Computed values

At the HSE06 level, β-TaON shows an a-axis lattice thermal conductivity at room temperature (BTE, HSE06) of 24.95 W/m-K, a b-axis lattice thermal conductivity at room temperature (HSE06, phonon BTE) of 26.05 W/m-K, a HSE06 κ$_{ph}$(300 K) along the crystallographic c axis from the Peierls–Boltzmann equation of 25.15 W/m-K, a HSE06 BTE mean free path Λ$_{50}$ at 50% thermal conductivity accumulation at room temperature of 73.8 nm, an average isotopically pure lattice thermal conductivity at room temperature (BTE, HSE06) of 25.53 W/m-K and a four-phonon scattering fraction for heat-carrying phonons at room temperature (BTE, HSE06) of 2.4 %.
According to HSE06, SrAlGeF in P4/nmm (remark: without scattering by electrons; metallic, and in good metals electrons carry most of the heat; the lattice part leaves out scattering by electrons, so may be too high) has an a-axis lattice thermal conductivity at room temperature (BTE, HSE06) of 7.02 W/m-K, a b-axis lattice thermal conductivity at room temperature (HSE06, phonon BTE) of 7.02 W/m-K, a HSE06 κ$_{ph}$(300 K) along the crystallographic c axis from the Peierls–Boltzmann equation of 2.66 W/m-K, an average isotopically pure lattice thermal conductivity at room temperature (BTE, HSE06) of 5.63 W/m-K and a HSE06 BTE lattice thermal conductivity κ$_{L}$ in the best-conducting direction at room temperature of 7.02 W/m-K.